r2SCAN+rVV10 predicts that C11H12F2N4O3 (P2_1) has a nearest neighbours (H–O) of 0.99 Å, a nearest neighbours (H–N) of 1.01 Å, a nearest neighbours (C–H) of 1.08 Å, a nearest neighbours (C–N) of 1.32 Å, a nearest neighbours (C–F) of 1.34 Å and a nearest neighbours (C–C) of 1.36 Å.

r2SCAN meta-GGA predicts that V5Cr (Cmmm) has a nearest neighbours (V–Cr) of 2.49 Å and a nearest neighbours (V–V) of 2.51 Å.

r2SCAN+U gives Cd2FeNpO6 (P-1) a nearest neighbours (Fe–O) of 2.04 Å, a nearest neighbours (Np–O) of 2.06 Å and a nearest neighbours (Cd–O) of 2.19 Å.

r2SCAN meta-GGA predicts that CaY2Si3O10 (P-1) has a nearest neighbours (Si–O) of 1.59 Å, a nearest neighbours (Y–O) of 2.21 Å and a nearest neighbours (Ca–O) of 2.36 Å.

r2SCAN+rVV10 gives ScAlCl6 (C2) a nearest neighbours (Al–Cl) of 2.33 Å and a nearest neighbours (Sc–Cl) of 2.48 Å.

r2SCAN meta-GGA gives BaAlSiH (P3m1) a nearest neighbours (Al–H) of 1.73 Å, a nearest neighbours (Al–Si) of 2.53 Å and a nearest neighbours (Ba–H) of 2.59 Å.

r2SCAN meta-GGA predicts that K2Al(CO3)(PO4) (P21/m) has a nearest neighbours (C–O) of 1.23 Å, a nearest neighbours (P–O) of 1.54 Å, a nearest neighbours (Al–O) of 1.84 Å and a nearest neighbours (K–O) of 2.47 Å.

r2SCAN meta-GGA predicts that Ba3Si2B6O16 (P-1) has a nearest neighbours (B–O) of 1.33 Å, a nearest neighbours (Si–O) of 1.62 Å and a nearest neighbours (Ba–O) of 2.68 Å.

r2SCAN meta-GGA predicts that Sr4N2IF (R-3m) has a nearest neighbours (Sr–N) of 2.62 Å, a nearest neighbours (Sr–F) of 2.78 Å and a nearest neighbours (Sr–I) of 3.44 Å.

r2SCAN meta-GGA predicts that MnAlB (C2/m) has a nearest neighbours (B–B) of 1.68 Å, a nearest neighbours (Mn–B) of 2.10 Å and a nearest neighbours (Al–B) of 2.17 Å.

r2SCAN+rVV10 predicts that Pb2HgCl6 (Pnnm) has a nearest neighbours (Hg–Cl) of 2.61 Å and a nearest neighbours (Pb–Cl) of 2.84 Å.

r2SCAN meta-GGA predicts that Ra2B2O5 (P-1) has a nearest neighbours (B–O) of 1.35 Å and a nearest neighbours (Ra–O) of 2.69 Å.

r2SCAN meta-GGA gives SrCaZn (P4/nmm) a nearest neighbours (Ca–Zn) of 3.18 Å and a nearest neighbours (Sr–Zn) of 3.36 Å.

r2SCAN+rVV10 gives C8H20ClLiO8 (C2/c) a nearest neighbours (H–C) of 1.09 Å, a nearest neighbours (C–O) of 1.42 Å, a nearest neighbours (O–Cl) of 1.44 Å and a nearest neighbours (Li–O) of 2.03 Å.

r2SCAN+U gives Mg5CoO6 (C2/m) a nearest neighbours (Mg–O) of 2.08 Å and a nearest neighbours (Co–O) of 2.13 Å.

r2SCAN meta-GGA predicts that NiPt2Au (R-3m) has a nearest neighbours (Ni–Pt) of 2.58 Å and a nearest neighbours (Au–Au) of 2.77 Å.

r2SCAN meta-GGA predicts that Li3NpN3 (Pm-3m) has a nearest neighbours (Li–N) of 2.16 Å and a nearest neighbours (Np–N) of 2.16 Å.

r2SCAN meta-GGA predicts that Y2Si9B36C (Cm) has a nearest neighbours (B–C) of 1.62 Å, a nearest neighbours (B–B) of 1.69 Å, a nearest neighbours (Si–C) of 1.83 Å, a nearest neighbours (Si–B) of 1.95 Å, a nearest neighbours (Si–Si) of 2.35 Å and a nearest neighbours (Y–B) of 2.77 Å.

r2SCAN+U gives CsTiW2O8 (C2/m) a nearest neighbours (W–O) of 1.74 Å, a nearest neighbours (Ti–O) of 1.99 Å and a nearest neighbours (Cs–O) of 3.23 Å.

r2SCAN meta-GGA predicts that SrAu4Zn2 (I4/mmm) has a nearest neighbours (Zn–Zn) of 2.67 Å, a nearest neighbours (Au–Au) of 2.79 Å and a nearest neighbours (Sr–Au) of 3.02 Å.

r2SCAN meta-GGA gives Ba2RhZn3Ge4 (P-4m2) a nearest neighbours (Rh–Ge) of 2.55 Å, a nearest neighbours (Zn–Ge) of 2.55 Å and a nearest neighbours (Ba–Rh) of 3.43 Å.

r2SCAN+rVV10 predicts that Ba5Sb2O2 (C2/m) has a nearest neighbours (Ba–O) of 2.50 Å and a nearest neighbours (Ba–Sb) of 3.45 Å.

r2SCAN+rVV10 predicts that K2NaCaI5 (Cmc2_1) has a nearest neighbours (Na–I) of 2.95 Å, a nearest neighbours (Ca–I) of 3.08 Å and a nearest neighbours (K–I) of 3.43 Å.

r2SCAN meta-GGA gives Ti2Pd2Au3 (C2/m) a nearest neighbours (Ti–Pd) of 2.69 Å, a nearest neighbours (Au–Au) of 2.75 Å and a nearest neighbours (Ti–Au) of 2.76 Å.